r2SCAN+U gives a (001)-oriented surface of Y₄MgV₃O₁₂ (yttrium magnesium vanadium oxide) [P1̄] (outermost layer 0.5 O (out of 2 O), subsurface Y₂O₂, 2 O and 2 V, from the bulk band edges) a surface ionization energy of 4.10 eV.